Simulation summary

Crystal, Symmetry, measured, Functional, Result
Al₂Br₈CsCu, No. 147, -, r2SCAN+rVV10 shifted to the HSE06 gap, refractive index at 589 nm (across c) 1.85; refractive index at 589 nm (along c) 1.84
As₂BaO₆, No. 162, -, r2SCAN shifted to the HSE06 gap, refractive index at 589 nm (across c) 1.83; refractive index at 589 nm (along c) 1.81
Ti3TeS8, R-3m, -, r2SCAN+rVV10 shifted to the HSE06 gap, refractive index at 589 nm (across c) 3.01; refractive index at 589 nm (along c) 3.15
SnRuTe, P21/c, -, r2SCAN shifted to the HSE06 gap, refractive index at 589 nm (at 10° from a) 4.23; refractive index at 589 nm (nearly perpendicular to the ab plane) 4.66; refractive index at 589 nm (along b) 4.90
Br₄Cl₂Cs₂Ti, No. 12, -, r2SCAN+rVV10 shifted to the HSE06 gap, refractive index at 589 nm (at 24° from a) 2.06; refractive index at 589 nm (at 23° from c) 2.19; refractive index at 589 nm (along b) 2.20
C₄H₁₄Cl₄CuN₂, No. 14, -, r2SCAN+rVV10 shifted to the HSE06 gap, refractive index at 589 nm (at 5° from a) 1.77; refractive index at 589 nm (nearly perpendicular to the ab plane) 1.80; refractive index at 589 nm (along b) 1.81
AsKP₂S₆, No. 4, -, r2SCAN+rVV10 shifted to the HSE06 gap, refractive index at 589 nm (along b) 2.42; refractive index at 589 nm (at 37° from a) 2.46; refractive index at 589 nm (at 40° from c) 2.69
FeIn2AlO6, R3, -, r2SCAN+U shifted to the HSE06 gap, refractive index at 589 nm (across c) 2.11; refractive index at 589 nm (along c) 2.04
BrCdI, No. 156, -, r2SCAN+rVV10 shifted to the HSE06 gap, refractive index at 589 nm (across c) 2.24; refractive index at 589 nm (along c) 2.19
C9H6BrNO, P21/c, -, r2SCAN+rVV10 shifted to the HSE06 gap, refractive index at 589 nm (along b) 1.59; refractive index at 589 nm (at 16° from c) 1.89; refractive index at 589 nm (at 22° from a) 2.33
Nb₂Rb₃S₁₁, No. 14, -, r2SCAN+rVV10 shifted to the HSE06 gap, refractive index at 589 nm (at 42° from c) 2.48; refractive index at 589 nm (along b) 2.55; refractive index at 589 nm (at 27° from a) 2.63
C₁₅H₁₆ClNO₂S, No. 2, -, r2SCAN+rVV10 shifted to the HSE06 gap, refractive index at 589 nm (at 44° from c) 1.63; refractive index at 589 nm (at 58° from c) 1.89; refractive index at 589 nm (at 29° from a) 1.96
Li₂NpO₆Y, No. 148, -, r2SCAN shifted to the HSE06 gap + SOC, refractive index at 589 nm (across c) 2.18; refractive index at 589 nm (along c) 2.12
Tl2HgCl2, Cmcm, -, r2SCAN+rVV10 shifted to the HSE06 gap, refractive index at 589 nm (along a) 2.82; refractive index at 589 nm (along b) 2.69; refractive index at 589 nm (along c) 2.90
BaCs₂Nb₂O₇, No. 12, -, r2SCAN shifted to the HSE06 gap, refractive index at 589 nm (nearly perpendicular to the bc plane) 2.06; refractive index at 589 nm (along b) 2.10; refractive index at 589 nm (at 8° from c) 2.16
zinc borate phosphate, No. 174, -, r2SCAN shifted to the HSE06 gap, refractive index at 589 nm (across c) 1.72; refractive index at 589 nm (along c) 1.70
CsO₅PuSr₂, No. 71, -, r2SCAN shifted to the HSE06 gap, refractive index at 589 nm (along a) 1.90; refractive index at 589 nm (along b) 1.92; refractive index at 589 nm (along c) 2.01
scheelite-type calcium molybdate, No. 88, "refractive index 1.9432 (at 1083 nm, in the basal plane, 292.65 K), refractive index 1.978 (powellite, at 589 nm, along c)", r2SCAN shifted to the HSE06 gap, refractive index at 589 nm (across c) 2.13; refractive index at 589 nm (along c) 2.06
ClCuF₂, No. 2, -, r2SCAN+rVV10 shifted to the HSE06 gap, refractive index at 589 nm (at 26° from c) 1.52; refractive index at 589 nm (at 36° from a) 1.60; refractive index at 589 nm (at 21° from b) 1.82
Sr2Cu(BO3)2, C2/m, -, r2SCAN shifted to the HSE06 gap, refractive index at 589 nm (at 15° from a) 1.72; refractive index at 589 nm (at 41° from c) 1.74; refractive index at 589 nm (along b) 1.94
CsZnNpTe3, Cmcm, -, r2SCAN+rVV10 shifted to the HSE06 gap, refractive index at 589 nm (along a) 2.68; refractive index at 589 nm (along b) 2.56; refractive index at 589 nm (along c) 2.92
BrCa₂CuO₂, No. 166, -, r2SCAN shifted to the HSE06 gap, refractive index at 589 nm (across c) 1.99; refractive index at 589 nm (along c) 1.90
RbAu2F7, C2/c, -, r2SCAN shifted to the HSE06 gap, refractive index at 589 nm (nearly perpendicular to the ab plane) 1.54; refractive index at 589 nm (along b) 1.69; refractive index at 589 nm (at 6° from a) 1.75
PmCmV₂O₈, No. 119, -, r2SCAN shifted to the HSE06 gap, refractive index at 589 nm (across c) 2.02; refractive index at 589 nm (along c) 2.18
LiAg2Cl4, Imma, -, r2SCAN shifted to the HSE06 gap, refractive index at 589 nm (along a) 0.76; refractive index at 589 nm (along b) 1.09; refractive index at 589 nm (along c) 1.63
CeNa₂Pb₃Se₆, No. 12, -, r2SCAN+rVV10 shifted to the HSE06 gap, refractive index at 589 nm (at 20° from a) 3.35; refractive index at 589 nm (along b) 3.58; refractive index at 589 nm (at 39° from c) 4.00
CH₁₀BN₃, No. 141, -, r2SCAN+rVV10 shifted to the HSE06 gap, refractive index at 589 nm (across c) 1.55; refractive index at 589 nm (along c) 1.63
NpRb₅S₆, No. 12, -, r2SCAN+rVV10 shifted to the HSE06 gap, refractive index at 589 nm (at 29° from a) 2.58; refractive index at 589 nm (along b) 2.60; refractive index at 589 nm (at 49° from c) 2.63
Cl₆MnPdRb, No. 8, -, r2SCAN+U+rVV10 shifted to the HSE06 gap, refractive index at 589 nm (along b) 0.38; refractive index at 589 nm (nearly perpendicular to the bc plane) 2.27; refractive index at 589 nm (at 4° from c) 2.40
N₂ThZn, No. 166, -, r2SCAN shifted to the HSE06 gap, refractive index at 589 nm (across c) 2.49; refractive index at 589 nm (along c) 2.63
IOPaTe, No. 160, -, r2SCAN shifted to the HSE06 gap + SOC, refractive index at 589 nm (across c) 2.96; refractive index at 589 nm (along c) 3.36
cotunnite-type SrH2, Pnma, -, r2SCAN shifted to the HSE06 gap, refractive index at 589 nm (along a) 1.95; refractive index at 589 nm (along b) 1.93; refractive index at 589 nm (along c) 1.97